DFT results

- monoclinic C2H6S2 in P2_1/c, monoclinic: r²SCAN+rVV10 unit cell volume 442.4 Å³, number of atoms in the cell 40, volume per atom 11.06 Å³
- trigonal Bi2CoO6 in P321, trigonal: r2SCAN unit cell volume 333.7 Å³, number of atoms in the cell 27, volume per atom 12.36 Å³
- monoclinic Sr2ZnWN4 in P2_1/m, monoclinic: r2SCAN unit cell volume (16 atoms) 239.2 Å³
- monoclinic Li4NbSnF12 in C2/m, monoclinic: PBEsol unit cell volume 388.9 Å³, number of atoms in the cell 36
- SrMgHf2O6 in R3: PBE0 unit cell volume (hexagonal axes, Z = 3) 385.5 Å³
- tetragonal LaYCu in I4mm, tetragonal: r2SCAN unit cell volume 164.0 Å³, number of atoms in the cell 6
- trigonal MgLuNi2P2 in P-3m1, trigonal: HSEsol unit cell volume 88.74 Å³, number of formula units Z 1, volume per atom 14.79 Å³
- AgAlSnS4 in Imma: r2SCAN unit cell volume (Z = 4) 577.6 Å³, volume per atom 20.63 Å³